Computed values

- BiSeI in P21/m, +1% biaxial strain in the (100) plane, other dimensions held: rev-vdW-DF2 theoretical bandgap energy 1.16 eV; vs lab value: unstrained BiSeI (Pnma): optical gap 1.28 eV (optical absorption)
- C4Br2F6Te in #15, at p = 1.5 GPa: HSE06+D3 theoretical bandgap energy 3.51 eV
- C6H11Cd2Cl5N2O3 in P-1: DFT-HSE06 theoretical bandgap energy 5.57 eV
- LaZrOSe2 in C2/m: DFT-HSE06 theoretical bandgap energy 0.39 eV